DFT results

crystal  space group  system  functional  remark  result
CCoMoSi2Y2  Cm  -  DFT (r2SCAN)  -  Co quadrupolar coupling magnitude 23.2 MHz; highest nuclear quadrupole resonance frequency of cobalt 4.55 MHz; principal EFG component Vzz at the C site -3.05 ×10²¹ V/m²; EFG asymmetry (C) 0.35
Na10Sn12Sr  I-43m  -  DFT (r2SCAN)  -  ΔE_hull 0.0 meV per atom; cohesive energy per atom 2.58 eV atom⁻¹; mass density 4.05 g/cm3; SOC-corrected formation energy -0.329 eV atom⁻¹
a-As46Se36Sb18  -  -  r2SCAN with HSE06's shift  a learned potential made the glass  optical constant n at 1550 nm 3.612
Au3CuTi4  P4mm  -  DFT (r2SCAN)  -  Re εr at 633 nm wavelength 5.1; dielectric loss factor ε″ at 633 nm wavelength 29
GdNaO2  I41/amd  calculated at 600 K  DFT (r2SCAN)  -  frequency at 50% cumulative lattice thermal conductivity 48 cm-1; frequency at 90% cumulative lattice thermal conductivity 253 cm-1
Mg3Co2Ga3  Pnma  -  DFT (r2SCAN)  -  E_f -0.13 eV atom⁻¹
NaO8W3  Pmma  -  DFT (r2SCAN)  -  mass density 8.15 g/cm3; energy above the convex hull of competing phases 63 meV per atom; cohesive energy per atom 6.19 eV atom⁻¹; density of states at the Fermi energy 0.27 per eV per atom
O7PdS2(10-10) surface  P63/m  -  r2SCAN+rVV10  -  surface formation energy 0.04 J/m2
Au10Pt2Sr  Fmmm  -  DFT (r2SCAN)  -  avg. Im ε_inter for λ from 800 to 2500 nm 33
O2V  Pnma  neutral O-site vacancy (v_{O}), Wyckoff 4c, x = 0.45, y = 0.25, z = 0.58, oxygen-rich  r2SCAN+U  -  change in net magnetic moment 2 μB
CN3Nb2Ti2(110) surface  P4/mmm  slab thickness = 10.8 Å  DFT (LDA)  -  workfunction 3.43 eV
F3HK4  Pm-3m  -  r2SCAN+SOC  -  magnitude of the valence-band spin splitting 0.00 meV; linear spin-splitting coefficient for holes 0.00 eV Å; conduction-band spin splitting 0.00 meV; conduction band spin splitting parameter αc 0.00 eV Å